Simulation summary

Compound, Theory, Remark, Calculated insulator gap [eV]
a-Ti0.9Si0.1O2–GaN interface, dielectric-dependent PBE0, a learned potential made the glass, 5.000
amorphous Hf0.8Zn0.2O1.8 on GaN, dielectric-dependent PBE0, a learned potential made the glass, 5.880